Calculated properties

At the r2SCAN level, Ir3Sc4 (R-3m, No. 166) shows an energy above the convex hull of 12 meV/atom, an atomization energy per atom of 6.35 eV/atom, an electronic DOS g(EF) of 0.61 per eV per atom, a γ_band of 10.01 mJ/(mol K²), a density of 9.65 g cm⁻³ and an energy of formation including the spin-orbit interaction of -0.978 eV/atom.
At the r2SCAN level, Ga5Pt3La2 (Ibam, No. 72) shows an energy above the convex hull of 0.0 meV/atom, an atomization energy per atom of 4.93 eV/atom, an electronic DOS g(EF) of 0.50 per eV per atom, a γ_band of 11.8 mJ/(mol K²), a density of 10.35 g cm⁻³ and an energy of formation including the spin-orbit interaction of -1.009 eV/atom.
At the r2SCAN level, Y4AlSi3 (Pmm2) shows an energy above the convex hull of 8 meV/atom, an atomization energy per atom of 5.07 eV/atom, an electronic DOS g(EF) of 0.57 per eV per atom, a γ_band of 10.80 mJ/(mol K²) and a density of 4.29 g cm⁻³.
At the r2SCAN level, Ru2ThSiC (Cmcm, No. 63) shows an energy above the convex hull of 0.0 meV/atom, an atomization energy per atom of 6.84 eV/atom, an electronic DOS g(EF) of 0.37 per eV per atom, a γ_band of 4.30 mJ/(mol K²), a density of 9.97 g cm⁻³ and an energy of formation including the spin-orbit interaction of -0.679 eV/atom.
At the r2SCAN level, AlPd8Se2 (C2/m, No. 12) shows an energy above the convex hull of 52 meV/atom, an atomization energy per atom of 4.12 eV/atom, an electronic DOS g(EF) of 0.44 per eV per atom, a γ_band of 11.3 mJ/(mol K²) and a density of 10.03 g cm⁻³.
According to r2SCAN, CoNiP6 (C2/m) has an energy above the convex hull of 16 meV/atom, an atomization energy per atom of 4.12 eV/atom, an electronic DOS g(EF) of 0.46 per eV per atom, a γ_band of 8.64 mJ/(mol K²) and a density of 4.34 g cm⁻³.
According to r2SCAN, V2EuCaO8 (I-4m2, No. 119) has an energy above the convex hull of 115 meV/atom, an atomization energy per atom of 5.79 eV/atom, an electronic DOS g(EF) of 0.56 per eV per atom, a γ_band of 15.8 mJ/(mol K²) and a density of 4.20 g cm⁻³.
According to r2SCAN, AuHf4PN2 (P-6m2, No. 187) has an energy above the convex hull of 111 meV/atom, an atomization energy per atom of 6.59 eV/atom, an electronic DOS g(EF) of 0.27 per eV per atom, a γ_band of 5.04 mJ/(mol K²), a density of 13.23 g cm⁻³ and an energy of formation including the spin-orbit interaction of -1.372 eV/atom.